| Crystal | Symmetry | Method | Remark | Result |
|---|---|---|---|---|
| PbSnTe2 | R3m | r²SCAN+SOC | The undoped crystal's own electrons and holes change the coefficient by 10 μV/K or more up to 10¹⁹ per cm³ at 300 K, up to 10²⁰ at 600 K and up to 10²⁰ at 900 K, and the second set's often at heavier doping and lower temperature too. Those values, of which some even have their sign reversed, hang on the gap, and on giving electrons and holes the same relaxation time. r2SCAN usually makes a gap too narrow. HSE06 gives these bands a gap of 0.16 eV | intrinsic σ/τ along the a axis at 300 K 1.1 ×10¹⁸ per Ω m s; intrinsic σ/τ along the a axis at 600 K 4.3 ×10¹⁸ per Ω m s; intrinsic σ/τ along the a axis at 900 K 9.3 ×10¹⁸ per Ω m s; c-axis electrical conductivity per relaxation time σ/τ of the undoped material at 300 K 1.2 ×10¹⁸ per Ω m s; c-axis electrical conductivity per relaxation time σ/τ of the undoped material at 600 K 5.5 ×10¹⁸ per Ω m s; c-axis electrical conductivity per relaxation time σ/τ of the undoped material at 900 K 13 ×10¹⁸ per Ω m s |
| ordered Sc₂Se₀.₅S₂.₅ | C2/m | r²SCAN+SOC | The undoped crystal's own electrons and holes change the coefficient by 10 μV/K or more up to 10¹⁹ per cm³ at 600 K and up to 10²⁰ at 900 K, and the second set's often at heavier doping and lower temperature too. Those values, of which some even have their sign reversed, hang on the gap, and on giving electrons and holes the same relaxation time. r2SCAN usually makes a gap too narrow. HSE06 gives these bands a gap of 0.95 eV | intrinsic electrical conductivity divided by the relaxation time at 300 K 0.0011 ×10¹⁸ per Ω m s; intrinsic electrical conductivity divided by the relaxation time at 600 K 0.16 ×10¹⁸ per Ω m s; intrinsic electrical conductivity divided by the relaxation time at 900 K 1.0 ×10¹⁸ per Ω m s |
| Ti₃GaC₂ MAX phase | - | r²SCAN+SOC | The undoped crystal's own electrons and holes change the coefficient by 10 μV/K or more up to 10²¹ per cm³ at 300 K, up to 10²¹ at 600 K and up to 10²¹ at 900 K, and the second set's often at heavier doping and lower temperature too. Those values hang on the overlap, and on giving electrons and holes the same relaxation time. r2SCAN can close a real gap. HSE06 gives these bands no gap | intrinsic σ/τ along the a axis at 300 K 360 ×10¹⁸ per Ω m s; intrinsic σ/τ along the a axis at 600 K 360 ×10¹⁸ per Ω m s; intrinsic σ/τ along the a axis at 900 K 350 ×10¹⁸ per Ω m s |
| AlSe | P6₃/mmc | HSE06+SOC | - | intrinsic electrical conductivity divided by the relaxation time at 900 K 0.00018 ×10¹⁸ per Ω m s |
| Ba₆Hf₅S₁₆ | I4/mmm | r²SCAN+SOC | The undoped crystal's own electrons and holes change the coefficient by 10 μV/K or more up to 10¹⁹ per cm³ at 900 K, and the second set's often at heavier doping and lower temperature too. Those values, of which some even have their sign reversed, hang on the gap, and on giving electrons and holes the same relaxation time. r2SCAN usually makes a gap too narrow. HSE06 gives these bands a gap of 1.32 eV | intrinsic electrical conductivity divided by the relaxation time at 600 K 0.0025 ×10¹⁸ per Ω m s; intrinsic electrical conductivity divided by the relaxation time at 900 K 0.065 ×10¹⁸ per Ω m s |
| defect chalcopyrite HgGa₂Se₄ | - | r²SCAN+SOC | - | intrinsic σ/τ along the a axis at 900 K 0.0015 ×10¹⁸ per Ω m s; c-axis electrical conductivity per relaxation time σ/τ of the undoped material at 900 K 0.00098 ×10¹⁸ per Ω m s |
| BiAs₃S₆ | P2₁/m | r²SCAN+SOC | The undoped crystal's own electrons and holes change the coefficient by 10 μV/K or more up to 10¹⁹ per cm³ at 900 K, and the second set's often at heavier doping and lower temperature too. Those values hang on the gap, and on giving electrons and holes the same relaxation time. r2SCAN usually makes a gap too narrow. HSE06 gives these bands a gap of 1.26 eV | σ/τ in the direction of maximum conductivity at zero doping and T = 600 K 0.0036 ×10¹⁸ per Ω m s; σ/τ in the direction of maximum conductivity at zero doping and T = 900 K 0.10 ×10¹⁸ per Ω m s; intrinsic conductivity per relaxation time σ/τ at 600 K along the second most conductive axis 0.0011 ×10¹⁸ per Ω m s; intrinsic conductivity per relaxation time σ/τ at 900 K along the second most conductive axis 0.026 ×10¹⁸ per Ω m s; σ/τ (no doping, third principal direction, T = 600 K) 0.00044 ×10¹⁸ per Ω m s; σ/τ (no doping, third principal direction, T = 900 K) 0.012 ×10¹⁸ per Ω m s |
| B32 NaIn | - | r²SCAN+SOC | The undoped crystal's own electrons and holes change the coefficient by 10 μV/K or more up to 10²¹ per cm³ at 300 K, up to 10²¹ at 600 K and up to 10²¹ at 900 K, and the second set's often at heavier doping and lower temperature too. Those values, of which some even have their sign reversed, hang on the overlap, and on giving electrons and holes the same relaxation time. r2SCAN can close a real gap. HSE06 gives these bands no gap | intrinsic electrical conductivity divided by the relaxation time at 300 K 160 ×10¹⁸ per Ω m s; intrinsic electrical conductivity divided by the relaxation time at 600 K 160 ×10¹⁸ per Ω m s; intrinsic electrical conductivity divided by the relaxation time at 900 K 170 ×10¹⁸ per Ω m s |
| CsPdCl₃ | Ibam | r²SCAN+SOC | The undoped crystal's own electrons and holes change the coefficient by 10 μV/K or more up to 10¹⁸ per cm³ at 900 K, and the second set's often at heavier doping and lower temperature too. Those values hang on the gap, and on giving electrons and holes the same relaxation time. r2SCAN usually makes a gap too narrow. HSE06 gives these bands a gap of 3.05 eV; The holes are so heavy that they may hop rather than move in bands, which the calculation assumes | intrinsic electrical conductivity divided by the relaxation time at 900 K 0.00021 ×10¹⁸ per Ω m s |
| ordered Mg₀.₂Zn₀.₈O | P3m1 | r²SCAN+SOC | - | intrinsic electrical conductivity divided by the relaxation time at 900 K 0.00076 ×10¹⁸ per Ω m s |
| K₄ZnP₂ | R-3m | r²SCAN+SOC | The undoped crystal's own electrons and holes change the coefficient by 10 μV/K or more up to 10¹⁸ per cm³ at 900 K, and the second set's often at heavier doping and lower temperature too. Those values hang on the gap, and on giving electrons and holes the same relaxation time. r2SCAN usually makes a gap too narrow. HSE06 gives these bands a gap of 1.69 eV | intrinsic electrical conductivity divided by the relaxation time at 900 K 0.0033 ×10¹⁸ per Ω m s |
| BiSb₃Te₃S₃ | Cm | HSE06+SOC | - | σ/τ (no doping, third principal direction, T = 300 K) 0.0012 ×10¹⁸ per Ω m s; σ/τ (no doping, third principal direction, T = 600 K) 0.045 ×10¹⁸ per Ω m s; σ/τ (no doping, third principal direction, T = 900 K) 0.20 ×10¹⁸ per Ω m s |
| ordered W₀.₅Mo₀.₅S₂ | P-3m1 | HSE06+SOC | - | intrinsic σ/τ along the a axis at 900 K 0.0029 ×10¹⁸ per Ω m s |
| DyIr3B2 | P6/mmm | r²SCAN+SOC | The undoped crystal's own electrons and holes change the coefficient by 10 μV/K or more up to 10²¹ per cm³ at 300 K, up to 10²¹ at 600 K and up to 10²¹ at 900 K, and the second set's often at heavier doping and lower temperature too. Those values, of which some even have their sign reversed, hang on the overlap, and on giving electrons and holes the same relaxation time. r2SCAN can close a real gap. In the DFT code and without spin-orbit coupling, HSE06 gives these bands no gap | intrinsic σ/τ along the a axis at 300 K 190 ×10¹⁸ per Ω m s; intrinsic σ/τ along the a axis at 600 K 190 ×10¹⁸ per Ω m s; intrinsic σ/τ along the a axis at 900 K 190 ×10¹⁸ per Ω m s; c-axis electrical conductivity per relaxation time σ/τ of the undoped material at 300 K 670 ×10¹⁸ per Ω m s; c-axis electrical conductivity per relaxation time σ/τ of the undoped material at 600 K 700 ×10¹⁸ per Ω m s; c-axis electrical conductivity per relaxation time σ/τ of the undoped material at 900 K 710 ×10¹⁸ per Ω m s |
| W₂NiB₂ | Immm | HSE06+SOC | - | intrinsic electrical conductivity divided by the relaxation time at 300 K 40 ×10¹⁸ per Ω m s; intrinsic electrical conductivity divided by the relaxation time at 600 K 54 ×10¹⁸ per Ω m s; intrinsic electrical conductivity divided by the relaxation time at 900 K 72 ×10¹⁸ per Ω m s |
| α-NaFeO2-type SrHfN2 | R-3m | HSE06+SOC | - | intrinsic electrical conductivity divided by the relaxation time at 600 K 0.00010 ×10¹⁸ per Ω m s; intrinsic electrical conductivity divided by the relaxation time at 900 K 0.0077 ×10¹⁸ per Ω m s |
| Bi2SeS2 | Immm | r²SCAN+SOC | The undoped crystal's own electrons and holes change the coefficient by 10 μV/K or more up to 10¹⁹ per cm³ at 600 K and up to 10²⁰ at 900 K, and the second set's often at heavier doping and lower temperature too. Those values, of which some even have their sign reversed, hang on the gap, and on giving electrons and holes the same relaxation time. r2SCAN usually makes a gap too narrow. HSE06 gives these bands a gap of 0.41 eV | intrinsic σ/τ along the a axis at 300 K 0.0024 ×10¹⁸ per Ω m s; intrinsic σ/τ along the a axis at 600 K 0.25 ×10¹⁸ per Ω m s; intrinsic σ/τ along the a axis at 900 K 1.6 ×10¹⁸ per Ω m s; intrinsic σ/τ along b at 300 K 0.011 ×10¹⁸ per Ω m s; intrinsic σ/τ along b at 600 K 0.66 ×10¹⁸ per Ω m s; intrinsic σ/τ along b at 900 K 3.2 ×10¹⁸ per Ω m s |
| CuGe₂P₃ | Cc | r²SCAN+SOC | The undoped crystal's own electrons and holes change the coefficient by 10 μV/K or more up to 10¹⁸ per cm³ at 300 K, up to 10¹⁹ at 600 K and up to 10²⁰ at 900 K, and the second set's often at heavier doping and lower temperature too. Those values, of which some even have their sign reversed, hang on the gap, and on giving electrons and holes the same relaxation time. r2SCAN usually makes a gap too narrow. HSE06 gives these bands a gap of 0.64 eV | σ/τ in the direction of maximum conductivity at zero doping and T = 300 K 0.084 ×10¹⁸ per Ω m s; σ/τ in the direction of maximum conductivity at zero doping and T = 600 K 1.4 ×10¹⁸ per Ω m s; σ/τ in the direction of maximum conductivity at zero doping and T = 900 K 4.7 ×10¹⁸ per Ω m s; intrinsic conductivity per relaxation time σ/τ at 300 K along the second most conductive axis 0.029 ×10¹⁸ per Ω m s; intrinsic conductivity per relaxation time σ/τ at 600 K along the second most conductive axis 0.51 ×10¹⁸ per Ω m s; intrinsic conductivity per relaxation time σ/τ at 900 K along the second most conductive axis 1.8 ×10¹⁸ per Ω m s |
| Ba7Bi4O | C2/m | HSE06+SOC | - | σ/τ in the direction of maximum conductivity at zero doping and T = 600 K 0.00023 ×10¹⁸ per Ω m s; σ/τ in the direction of maximum conductivity at zero doping and T = 900 K 0.013 ×10¹⁸ per Ω m s; intrinsic conductivity per relaxation time σ/τ at 600 K along the second most conductive axis 0.00017 ×10¹⁸ per Ω m s; intrinsic conductivity per relaxation time σ/τ at 900 K along the second most conductive axis 0.0088 ×10¹⁸ per Ω m s; σ/τ (no doping, third principal direction, T = 600 K) 0.00014 ×10¹⁸ per Ω m s; σ/τ (no doping, third principal direction, T = 900 K) 0.0074 ×10¹⁸ per Ω m s |
| AuInGeS₃ | Cmcm | HSE06+SOC | - | intrinsic electrical conductivity divided by the relaxation time at 900 K 0.0030 ×10¹⁸ per Ω m s |
| monoclinic Cu₂SiS₃ | - | HSE06+SOC | - | intrinsic electrical conductivity divided by the relaxation time at 900 K 0.00017 ×10¹⁸ per Ω m s |
| AgScHfS₄ | Imma | r²SCAN+SOC | The undoped crystal's own electrons and holes change the coefficient by 10 μV/K or more up to 10¹⁸ per cm³ at 900 K, and the second set's often at heavier doping and lower temperature too. Those values hang on the gap, and on giving electrons and holes the same relaxation time. r2SCAN usually makes a gap too narrow. HSE06 gives these bands a gap of 1.55 eV | intrinsic σ/τ along the a axis at 600 K 0.00047 ×10¹⁸ per Ω m s; intrinsic σ/τ along the a axis at 900 K 0.022 ×10¹⁸ per Ω m s; intrinsic σ/τ along b at 600 K 0.00029 ×10¹⁸ per Ω m s; intrinsic σ/τ along b at 900 K 0.015 ×10¹⁸ per Ω m s; c-axis electrical conductivity per relaxation time σ/τ of the undoped material at 600 K 0.00025 ×10¹⁸ per Ω m s; c-axis electrical conductivity per relaxation time σ/τ of the undoped material at 900 K 0.013 ×10¹⁸ per Ω m s |
| ScSnSe₃ | Cmc2₁ | HSE06+SOC | - | c-axis electrical conductivity per relaxation time σ/τ of the undoped material at 300 K 280 ×10¹⁸ per Ω m s; c-axis electrical conductivity per relaxation time σ/τ of the undoped material at 600 K 280 ×10¹⁸ per Ω m s; c-axis electrical conductivity per relaxation time σ/τ of the undoped material at 900 K 280 ×10¹⁸ per Ω m s |